{"formula": "ordered In0.25Al0.75As", "sg": "Amm2, No. 38", "xc": "PBEsol", "energy relative to the Pmm2 order [meV/atom]": 6.916}